Calculated properties

crystal & space group & functional & bulk modulus [GPa] \\
\hline
Ag2Al2TeSe3 & C2 & r²SCAN+rVV10 & 58 \\
RhPt$_2$Al$_3$ & #123 & DFT-r2SCAN & 207 \\
Hf2Rh2Zn & Immm & SevenNet-l3i5 (machine-learned potential) & 165 \\
Cu$_2$SnTe$_3$ & #36 & PET-MAD-S 1.6 (machine-learned potential) & 49 \\
delafossite AgInO2 & R-3m & DFT-r2SCAN & 127 \\
BaSrY$_4$O$_8$ & #26 & DFT-r2SCAN & 124 \\
ScRhPt2 & P4/mmm & optB88-vdW & 202 \\
NaYRuH$_6$ & #216 & DFT-r2SCAN & 71 \\
In$_5$Ga$_2$Sb$_7$ & #160 & DFT-r2SCAN & 45 \\
TiNiIr & #194 & DFT-r2SCAN & 251 \\
ScHfMo$_4$ & #216 & DFT-r2SCAN & 186 \\
Y$_2$Pd$_2$Si & #15 & DFT-r2SCAN & 108 \\